{"formula": "Mg2ZnO3", "sg": "P-3m1", "xc": "SevenNet-0 (machine-learned potential)", "volume of the unit cell (Z = 1) [Å³]": 58.99}
{"formula": "Ca₃GaSn₁₂", "sg": "P4/mmm", "xc": "r2SCAN meta-GGA", "volume of the unit cell [Å³]": 421.6, "number of formula units Z": 1}
{"formula": "SrV₁₃O₁₈", "sg": "P1", "xc": "r²SCAN+U", "unit-cell volume [Å³]": 340.8, "number of formula units Z": 1}
{"formula": "SnPtS₂Se₂", "sg": "P3m1", "xc": "DFT-LDA", "conventional cell volume [Å³]": 122.7, "number of atoms in the cell": 6, "volume per atom [Å³]": 20.44}
{"formula": "scandium monogermanide", "sg": "Cmcm", "xc": "DFT-LDA", "unit cell volume [Å³]": 144.0, "number of atoms in the cell": 8, "volume per atom [Å³]": 18.00}
{"formula": "NaLuPt₆Ag₂B₂", "sg": "P6/mmm", "xc": "r2SCAN meta-GGA", "unit cell volume (Z = 1) [Å³]": 197.8}
{"formula": "Pd₅PbTe₂", "sg": "I4/mmm", "xc": "r2SCAN meta-GGA", "unit-cell volume [Å³]": 334.6, "number of atoms in the cell": 16, "volume per atom [Å³]": 20.91}
{"formula": "Cu₃TeS₃Cl", "sg": "R3m", "xc": "SevenNet-0 (machine-learned potential)", "cell volume V (hexagonal axes, Z = 3) [Å³]": 491.5}
{"formula": "NbMo2WS3Se5", "sg": "Pm", "xc": "PBE+D3(BJ)", "unit cell volume (12 atoms) [Å³]": 229.7, "volume per atom [Å³]": 19.14}
{"formula": "SnGe₂SiO₈", "sg": "P2/m", "xc": "rigid-ion Morse (force field)", "unit cell volume (12 atoms) [Å³]": 116.8}
{"formula": "ordered ScSb₀.₈As₀.₂", "sg": "I4/mmm", "xc": "r2SCAN meta-GGA", "unit cell volume [Å³]": 489.6, "number of atoms in the cell": 20, "volume per atom [Å³]": 24.48}
{"formula": "HgZn₃S₃Te", "sg": "P3m1", "xc": "Stillinger-Weber (force field)", "conventional cell volume [Å³]": 186.9, "number of atoms in the cell": 8}
{"formula": "C40 niobium disilicide", "xc": "PET-OMAD-S (machine-learned potential)", "volume of the conventional unit cell (Z = 3) [Å³]": 129.6}
{"formula": "Pb₂ZrNbO₆", "sg": "R3m", "xc": "HSE03", "cell volume (hexagonal axes) [Å³]": 418.6, "number of formula units Z": 3}
{"formula": "Sr₂CuWSe₆", "sg": "Fm-3m", "xc": "RPBE", "cell volume V [Å³]": 1046, "number of atoms in the cell": 40}
{"formula": "Ti2PdAu", "sg": "P4/mmm", "xc": "r2SCAN meta-GGA", "unit cell volume (Z = 1) [Å³]": 64.28}
{"formula": "ScRh₃O₆", "sg": "P2₁/c", "xc": "r2SCAN meta-GGA", "conventional cell volume [Å³]": 857.6, "number of formula units Z": 8}
{"formula": "Y4Ag3Cd", "sg": "P4/mmm", "xc": "DFT (PBEsol)", "unit cell volume (8 atoms) [Å³]": 187.8}
{"formula": "ZrSi₃O₈", "sg": "Cmmm", "xc": "PET-OMAD-S (machine-learned potential)", "volume of the conventional unit cell (Z = 2) [Å³]": 217.0}
{"formula": "CuSnO₂", "sg": "P4mm", "xc": "DFT-LDA", "volume of the unit cell [Å³]": 58.44, "number of atoms in the cell": 4}
{"formula": "Hf2PdAl3", "sg": "R-3m", "xc": "MACE-MPA-0 (machine-learned potential)", "unit cell volume (hexagonal axes) [Å³]": 309.7, "number of atoms in the cell": 18}
{"formula": "ordered GeS₀.₅Se₀.₅", "sg": "R-3m", "xc": "PW91", "conventional cell volume (hexagonal axes) [Å³]": 264.0, "number of atoms in the cell": 12}
{"formula": "Zn₂CdTe₃", "sg": "Cmc2₁", "xc": "MACE-MPA-0+D3(BJ) (machine-learned potential)", "volume of the conventional unit cell [Å³]": 736.4, "number of formula units Z": 4}
{"formula": "Ge2Bi2Se5", "sg": "P-3m1", "xc": "DFT-LDA", "volume of the conventional unit cell [Å³]": 226.0, "number of formula units Z": 1, "volume per atom [Å³]": 25.11}